Computed values

formula & space group & theory & heat of formation [eV/atom] \\
\hline
Pt6CuSb & Fm-3m & PET-OMat-S (machine-learned potential) & -0.16 \\